Computed values

NiPd5Si3 (Amm2) by MACE-MPA-0 (machine-learned potential) => volume of the conventional unit cell 252.4 Å³, number of formula units Z 2
LaNbSi₃ (lanthanum niobium silicide) (P6₃/mmc, hexagonal) by DFT (PBEsol) => volume of the conventional unit cell 189.9 Å³, number of formula units Z 2, volume per atom 18.99 Å³
Ba₄Ge₃O₁₀ (C2/c, monoclinic) by DFT (PBEsol) => volume of the conventional unit cell (Z = 4) 1127 Å³, volume per atom 16.58 Å³
Ge₂Sn (Imm2, orthorhombic) by DFT (r2SCAN) => volume of the conventional unit cell 320.5 Å³, number of formula units Z 4